Calculated properties

rhombohedral CaZnC2O6 (R-3, #148) by DFT (r2SCAN) -> orientationally averaged effective hole mass (harmonic average) 2.288 m_e